Computed values

Na3InCl6 (P-31c), CB electrons by r2SCAN + spin-orbit coupling → highest power factor over relaxation time (300 K) 3.2 ×10¹⁰ W/(m K² s)
ilmenite-type zinc metasilicate, mobile holes (h⁺) by HSE06 + spin-orbit coupling → highest power factor over relaxation time (300 K) 29 ×10¹⁰ W/(m K² s), highest power factor over relaxation time (600 K) 56 ×10¹⁰ W/(m K² s), highest power factor over relaxation time (900 K) 65 ×10¹⁰ W/(m K² s)
selenious anhydride (SeO2) (P2_12_12_1), CB electrons by HSE06 + spin-orbit coupling → highest power factor over relaxation time (300 K) 21 ×10¹⁰ W/(m K² s), highest power factor over relaxation time (600 K) 47 ×10¹⁰ W/(m K² s), highest power factor over relaxation time (900 K) 62 ×10¹⁰ W/(m K² s)
CdGeAsP (I2_12_12_1), mobile holes (h⁺) by HSE06 + spin-orbit coupling → highest power factor over relaxation time (with a coefficient of at least 100 microvolt per K, 300 K) 6.9 ×10¹⁰ W/(m K² s), highest power factor over relaxation time (with a coefficient of at least 100 microvolt per K, 600 K) 29 ×10¹⁰ W/(m K² s)
PdSi3P2 (P1), electrons by HSE06 + spin-orbit coupling → highest power factor over relaxation time (with a coefficient of at least 100 microvolt per K, 300 K) 3.3 ×10¹⁰ W/(m K² s), highest power factor over relaxation time (with a coefficient of at least 100 microvolt per K, 600 K) 12 ×10¹⁰ W/(m K² s)
gamma-lithium metaborate, CB electrons by HSE06 + spin-orbit coupling → highest power factor over relaxation time (300 K) 3.1 ×10¹⁰ W/(m K² s), highest power factor over relaxation time (600 K) 8.6 ×10¹⁰ W/(m K² s), highest power factor over relaxation time (900 K) 16 ×10¹⁰ W/(m K² s)
Sm(OH)2Cl (Pnma), CB electrons by r2SCAN + spin-orbit coupling → highest power factor over relaxation time (300 K) 4.1 ×10¹⁰ W/(m K² s), highest power factor over relaxation time (600 K) 10 ×10¹⁰ W/(m K² s), highest power factor over relaxation time (900 K) 17 ×10¹⁰ W/(m K² s)
3C-carborundum (F-43m), CB electrons by r2SCAN + spin-orbit coupling → highest power factor over relaxation time (300 K) 7.8 ×10¹⁰ W/(m K² s), highest power factor over relaxation time (600 K) 21 ×10¹⁰ W/(m K² s), highest power factor over relaxation time (900 K) 39 ×10¹⁰ W/(m K² s)
AgCdInS3 (Cm), holes by HSE06 + spin-orbit coupling → highest power factor over relaxation time (300 K) 12 ×10¹⁰ W/(m K² s), highest power factor over relaxation time (600 K) 23 ×10¹⁰ W/(m K² s), highest power factor over relaxation time (900 K) 32 ×10¹⁰ W/(m K² s)
elemental phosphorus (P) (P-3m1), CB electrons by r2SCAN + spin-orbit coupling (remark: The undoped crystal's own electrons and holes change the coefficient by 10 μV/K or more up to 10¹⁹ per cm³ at 600 K and up to 10²⁰ at 900 K, and the second set's often at heavier doping and lower temperature too. Those values hang on the gap, and on giving electrons and holes the same relaxation time. r2SCAN usually makes a gap too narrow. HSE06 gives these bands a gap of 0.81 eV) → highest power factor over relaxation time (with a coefficient of at least 100 microvolt per K, 300 K) 22 ×10¹⁰ W/(m K² s)
alpha-beryllium dihydride (Ibam), mobile holes (h⁺) by HSE06 + spin-orbit coupling → highest power factor over relaxation time (300 K) 24 ×10¹⁰ W/(m K² s), highest power factor over relaxation time (600 K) 52 ×10¹⁰ W/(m K² s), highest power factor over relaxation time (900 K) 72 ×10¹⁰ W/(m K² s)
C14 HfAl2, mobile holes (h⁺) by r2SCAN + spin-orbit coupling (remark: The undoped crystal's own electrons and holes change the coefficient by 10 μV/K or more up to 10²¹ per cm³ at 300 K, up to 10²¹ at 600 K and up to 10²¹ at 900 K, and the second set's often at heavier doping and lower temperature too. Those values, of which some even have their sign reversed, hang on the overlap, and on giving electrons and holes the same relaxation time. HSE06 gives these bands no gap) → highest power factor over relaxation time (300 K) 12 ×10¹⁰ W/(m K² s), highest power factor over relaxation time (600 K) 11 ×10¹⁰ W/(m K² s)
barium tellurite (BaTeO3) (P2_1/m), CB electrons by r2SCAN + spin-orbit coupling → highest power factor over relaxation time (300 K) 11 ×10¹⁰ W/(m K² s), highest power factor over relaxation time (600 K) 20 ×10¹⁰ W/(m K² s), highest power factor over relaxation time (900 K) 29 ×10¹⁰ W/(m K² s)
Cs4Mg3H10 (Cmce), CB electrons by r2SCAN + spin-orbit coupling → highest power factor over relaxation time (with a coefficient of at least 100 microvolt per K, 300 K) 6.7 ×10¹⁰ W/(m K² s)
Bi3TaO7 (C222_1), mobile holes (h⁺) by HSE06 + spin-orbit coupling → highest power factor over relaxation time (300 K) 16 ×10¹⁰ W/(m K² s), highest power factor over relaxation time (600 K) 20 ×10¹⁰ W/(m K² s), highest power factor over relaxation time (900 K) 21 ×10¹⁰ W/(m K² s)
Ba5ZrN4F2 (Amm2), electrons by r2SCAN + spin-orbit coupling → highest power factor over relaxation time (300 K) 3.5 ×10¹⁰ W/(m K² s), highest power factor over relaxation time (600 K) 9.2 ×10¹⁰ W/(m K² s), highest power factor over relaxation time (900 K) 15 ×10¹⁰ W/(m K² s)
ZrSnO4 (I4_1/a), CB electrons by HSE06 + spin-orbit coupling → highest power factor over relaxation time (with a coefficient of at least 100 microvolt per K, 300 K) 2.9 ×10¹⁰ W/(m K² s), highest power factor over relaxation time (with a coefficient of at least 100 microvolt per K, 600 K) 7.8 ×10¹⁰ W/(m K² s), highest power factor over relaxation time (with a coefficient of at least 100 microvolt per K, 900 K) 20 ×10¹⁰ W/(m K² s)
monoclinic yttrium oxide hydroxide, CB electrons by HSE06 + spin-orbit coupling → highest power factor over relaxation time (300 K) 3.2 ×10¹⁰ W/(m K² s), highest power factor over relaxation time (600 K) 14 ×10¹⁰ W/(m K² s), highest power factor over relaxation time (900 K) 29 ×10¹⁰ W/(m K² s)
BaIn2Te4 (Cccm), mobile holes (h⁺) by HSE06 + spin-orbit coupling → highest power factor over relaxation time (300 K) 6.4 ×10¹⁰ W/(m K² s), highest power factor over relaxation time (600 K) 17 ×10¹⁰ W/(m K² s), highest power factor over relaxation time (900 K) 27 ×10¹⁰ W/(m K² s)
SrPtGeO5 (C2/c), mobile holes (h⁺) by HSE06 + spin-orbit coupling → highest power factor over relaxation time (300 K) 27 ×10¹⁰ W/(m K² s), highest power factor over relaxation time (600 K) 40 ×10¹⁰ W/(m K² s), highest power factor over relaxation time (900 K) 48 ×10¹⁰ W/(m K² s)
β-magnesium molybdate, CB electrons by HSE06 + spin-orbit coupling → highest power factor over relaxation time (300 K) 6.4 ×10¹⁰ W/(m K² s), highest power factor over relaxation time (600 K) 9.8 ×10¹⁰ W/(m K² s), highest power factor over relaxation time (900 K) 11 ×10¹⁰ W/(m K² s)
SrGaNbO5 (C2/c), holes by HSE06 + spin-orbit coupling → highest power factor over relaxation time (300 K) 13 ×10¹⁰ W/(m K² s), highest power factor over relaxation time (600 K) 22 ×10¹⁰ W/(m K² s), highest power factor over relaxation time (900 K) 26 ×10¹⁰ W/(m K² s)
monoclinic lanthanum orthovanadate, mobile holes (h⁺) by HSE06 + spin-orbit coupling → highest power factor over relaxation time (300 K) 7.2 ×10¹⁰ W/(m K² s), highest power factor over relaxation time (600 K) 9.7 ×10¹⁰ W/(m K² s), highest power factor over relaxation time (900 K) 10 ×10¹⁰ W/(m K² s)
HgCdTe2 (I-42d), electrons by HSE06 + spin-orbit coupling → highest power factor over relaxation time (300 K) 0.80 ×10¹⁰ W/(m K² s), highest power factor over relaxation time (600 K) 2.2 ×10¹⁰ W/(m K² s), highest power factor over relaxation time (900 K) 4.2 ×10¹⁰ W/(m K² s)